{"compound": "Li6BiSb", "space_group": "R-3m", "method": "r2SCAN", "electron effective mass for density of states calculations [m_0]": 0.77, "Nc at 300 K [cm⁻³]": 1.7e+19, "energy distance from the lowest conduction band to the next [eV]": 1.50, "effective hole mass [m_0]": 0.34, "hole DOS effective mass [m_0]": 2.0, "valence-band effective DOS at 300 K [cm⁻³]": 7.1e+19}
{"compound": "AgRh(SO4)2", "space_group": "C2/m, no. 12", "method": "r2SCAN", "electron effective mass for density of states calculations [m_0]": 5.3, "Nc at 300 K [cm⁻³]": 3e+20, "energy distance from the lowest conduction band to the next [eV]": 0.47, "effective hole mass [m_0]": 2.4, "hole DOS effective mass [m_0]": 5.0, "valence-band effective DOS at 300 K [cm⁻³]": 2.8e+20}
{"compound": "Ba2MgZrSe5", "space_group": "Cmc21, no. 36", "method": "r2SCAN+rVV10", "electron effective mass for density of states calculations [m_0]": 1.1, "Nc at 300 K [cm⁻³]": 2.7e+19, "energy distance from the lowest conduction band to the next [eV]": 0.15, "effective hole mass [m_0]": 1.3, "hole DOS effective mass [m_0]": 1.3, "valence-band effective DOS at 300 K [cm⁻³]": 3.7e+19}
{"compound": "CsNaPbCl6", "space_group": "P312, no. 149", "method": "r2SCAN+rVV10", "electron effective mass for density of states calculations [m_0]": 2.0, "Nc at 300 K [cm⁻³]": 7.3e+19, "energy distance from the lowest conduction band to the next [eV]": 4.60, "effective hole mass [m_0]": 29, "hole DOS effective mass [m_0]": 29, "valence-band effective DOS at 300 K [cm⁻³]": 3.9e+21}